{"compound": "CsInSb₃As", "space_group": "P1, no. 1", "system": "temperature: 600, bands: hse06, carriers: electrons, doping: 19", "method": "AMSET without the carriers' screening of phonons (r2SCAN's bands fitted to HSE06's, with spin-orbit coupling)", "share of polar phonons in the pure crystal's scattering of electrons at 600 K [%]": 86, "rate at which polar phonons scatter electrons in the pure crystal at 600 K [per ps]": 94.6, "Seebeck coefficient with 10¹⁹ electrons per cm³ at 600 K by AMSET [μV/K]": -463}